First-principles data

r²SCAN run on cesium sodium selenide CsNaSe in P-6m2, No. 187 finished: conventional cell volume = 108.3 Å³, number of atoms in the cell = 3, volume per atom = 36.09 Å³
r²SCAN run on copper cadmium zinc oxide CuCd2Zn3O6 in R3, No. 146 finished: conventional cell volume (hexagonal axes, 36 atoms) = 470.6 Å³
HSE06 run on YPdIn intermetallic in P-62m, No. 189 finished: conventional cell volume (9 atoms) = 196.3 Å³
r2SCAN+rVV10 run on RuPdAs2S2 in P2_1, No. 4 finished: conventional cell volume = 199.3 Å³, number of atoms in the cell = 12